CsNa2Bi (Pmmn, orthorhombic) | r²SCAN with spin-orbit coupling | signed inversion gap at the r2SCAN level (positive if normal, negative if inverted) 0.14 eV
KSrBi (P6_3/mmc, hexagonal) | r²SCAN with spin-orbit coupling | signed inversion gap at the r2SCAN level (positive if normal, negative if inverted) 0.19 eV